## Ti4PdCu (Cmmm)
r2SCAN results
average QTAIM charge of Pd: -1.51 e
average QTAIM charge of Cu: -0.94 e

## MgPt2Ga (I4/mmm), point defect Vac_Ga⁰, 32-atom cell, from the pure elements
r2SCAN results
defect formation enthalpy ΔH_f: 1.16 eV

## ScPdPtAu (I-4m2)
r2SCAN results
color coordinate L*: 79
a* (CIELAB colour): 0.00
b*: 8
chroma (C*_ab): 8

## YCuZn11 (C2/m)
r2SCAN results
bandwidth of hyperbolic dispersion: 0.00 eV
mean interband ε″ (800–2500 nm): 42

## BiMnVO5 (P-1)
r²SCAN+U results
Curie-Weiss temperature θ_CW: 5.7 K

## CaPd4Si2 (P42/mnm)
r2SCAN results
average Bader volume of Ca: 12.8 Å3
average Bader volume of Pd: 18.4 Å3
average Bader volume of Si: 13.9 Å3

## MnSnS2 (R-3m)
r2SCAN results
G-modulus: 17.8 GPa
E-modulus: 48.7 GPa
transverse contraction ratio: 0.37
density: 4.63 g/cm³
modulus of hydrostatic compression: 59.8 GPa
universal elastic anisotropy index: 5.6

## RbInW2O8 (P-3m1)
r²SCAN shifted to the HSE06 gap results
photon energy at which the direct absorption coefficient reaches 1 μm⁻¹: 6.42 eV
computed excess of the optical onset over the energy gap: 0.09 eV
photon energy at which the direct absorption coefficient reaches 10 μm⁻¹: 6.60 eV
α_dir(589 nm): 0.00 per μm
η_max of an ideal 0.5 μm thick solar cell (direct transitions only): 0.0 %

## CoMn2Te4 (Fd-3m)
r2SCAN results
average QTAIM charge of Co: 0.45 e
average QTAIM charge of Mn: 0.94 e
average QTAIM charge of Te: -0.58 e

## cubic boron arsenide (F-43m), holes in the valence band
r²SCAN + spin-orbit coupling results
Seebeck coefficient S at T = 600 K and doping concentration 1e+18 cm⁻³: 541 μV/K
Seebeck coefficient S at T = 600 K and doping concentration 1e+19 cm⁻³: 346 μV/K
Seebeck coefficient S at T = 600 K and doping concentration 1e+20 cm⁻³: 174 μV/K
Seebeck coefficient S at T = 600 K and doping concentration 1e+21 cm⁻³: 61 μV/K

## Nb2BP (P6_3/mmc)
r2SCAN results
mean interband ε″ (800–2500 nm): 33

## Sc2Ga2Al (P4/mbm)
r2SCAN results
G-modulus: 64.1 GPa
E-modulus: 156 GPa
transverse contraction ratio: 0.21
density: 4.57 g/cm³
modulus of hydrostatic compression: 90.5 GPa
universal elastic anisotropy index: 0.27

## GdRuO4 (Pc)
r2SCAN results
G-modulus: 60 GPa
E-modulus: 160 GPa

## NaLiGa2Si4O12 (C2)
r2SCAN results
E_above_hull: 10 meV atom⁻¹
cohesive energy E_c: 5.75 eV atom⁻¹
density: 3.81 g/cm³

## K2AgNbS4 (Fddd)
r²SCAN+rVV10 results
occupation n_3p per K atom: 6.0
barycentre of the filled part of the K 3p band referenced to the valence band edge E_v: -13.90 eV
occupation n_4d per Ag atom: 9.7
barycentre of the filled part of the Ag 4d band referenced to the valence band edge E_v: -4.06 eV
occupation n_4d per Nb atom: 4.0
occupation n_3p per S atom: 4.7

## MgZnSi2P4 (P2221), start: r²SCAN
G0W0 from r²SCAN results
minimum direct gap from r²SCAN-based G₀W₀: 2.20 eV
E_g,dir − E_g (G0W0 on r2SCAN): 0.00 eV

## VMoP2 (Imm2)
r2SCAN results
mean interband ε″ (800–2500 nm): 19

## a-ZrO2–Y2O3–HfO2 (78.2 mol% ZrO2, 11.7 mol% Y2O3, 10.1 mol% HfO2)
r²SCAN+rVV10 results
remark: a learned potential made the glass
ε_∞: 4.52
static dielectric constant ε_0: 23.5

## rutile SnO2 (P42/mnm), Ta on Sn's site next to a vacancy of Sn
HSE06 results
remark: Ta_Sn–v_Sn(+2) can rearrange into a lower defect; the host may rearrange around Ta_Sn–v_Sn(+2); a lower state of Ta_Sn–v_Sn(+2) may be missing; Ta_Sn–v_Sn can rearrange into a lower defect; v_Sn(0) can rearrange into a lower defect; the host may rearrange around v_Sn(0); v_Sn can rearrange into a lower defect
binding energy E_b (p-type limit, E_F = E_v, positive = bound): 2.79 eV

## CrAu5 (Cmmm)
PET-OMat-S (machine-learned potential) results
bulk modulus B: 121 GPa

## GST-225 (Cm)
r²SCAN+rVV10 results
volume: 30.9 A^3/atom

## Rh2Cu (C2/m)
r2SCAN results
shortest Cu–Cu bond length: 2.56 Å
shortest Rh–Rh bond length: 2.60 Å

## huntite-type thulium aluminum borate, conduction-band electrons
r²SCAN + spin-orbit coupling results
Seebeck coefficient S at T = 900 K and doping concentration 1e+18 cm⁻³: -781 μV/K
Seebeck coefficient S at T = 900 K and doping concentration 1e+19 cm⁻³: -583 μV/K
Seebeck coefficient S at T = 900 K and doping concentration 1e+20 cm⁻³: -384 μV/K
Seebeck coefficient S at T = 900 K and doping concentration 1e+21 cm⁻³: -182 μV/K

## ZrTi6Sb6 (P6/mmm)
r2SCAN results
occupation n_5p per Sb atom: 3.6
barycentre of the filled part of the Sb 5p band referenced to the Fermi energy: -3.85 eV